monoclinic Pd<sub>2</sub>VSe<sub>6</sub> (space group C2/m, No. 12) by HSE06 hybrid DFT => computed band gap 0.00 eV
monoclinic BiRe<sub>2</sub>O<sub>6</sub> (space group C2/c, No. 15) by HSE06 hybrid DFT => computed band gap 0.00 eV
triclinic C<sub>10</sub>H<sub>6</sub>Cl<sub>2</sub>N<sub>2</sub>O<sub>4</sub> (space group P-1, No. 2), under biaxial strain of -2% in the (001) plane by HSE06+D3(BJ) (remark: doubtful: the cell isn't fully relaxed) => computed band gap 2.38 eV
tetragonal KAlSiO<sub>4</sub> (space group I-4, No. 82), under biaxial strain of -1.5% in the (001) plane, other dimensions fixed by r2SCAN0 => computed band gap 7.62 eV
orthorhombic MoW<sub>2</sub>N<sub>6</sub> (space group C222, No. 21) by HSE06 hybrid DFT => computed band gap 1.34 eV
YO2 (space group C2/m), (010) surface, 9.3 Å film by HISS => computed band gap 4.50 eV
rhombohedral Nb<sub>4</sub>C<sub>3</sub> (space group R3m, No. 160) by r2SCAN meta-GGA => computed band gap 0.00 eV
α-germanium nitride by GW (G0W0@r2SCAN) => computed band gap 4.09 eV
tetragonal Lu<sub>2</sub>SiSe (space group P4/mmm, No. 123) by HSE06 hybrid DFT => computed band gap 0.00 eV
orthorhombic Sm<sub>3</sub>Ru<sub>2</sub>Ge<sub>2</sub> (space group Pbcm, No. 57) by r2SCAN meta-GGA (remark: 4f levels left out) => computed band gap 0.00 eV
SrMgSn (space group P63/mmc) by HSE06 hybrid DFT => computed band gap 0.00 eV
triclinic CH<sub>2</sub>N<sub>6</sub>O<sub>2</sub> (space group P-1, No. 2) by HSE06 hybrid DFT => computed band gap 4.65 eV